1. tetragonal FeInMg₃N₄ in P4̄2m, No. 111: r²SCAN density 3.94 g/cm³, energy above competing phases 274 meV/atom, cohesive energy 3.79 eV/atom
2. SrMnO3 in R-3c: MS-B86bl (remark: not the ground state) net moment 0.60 μB per atom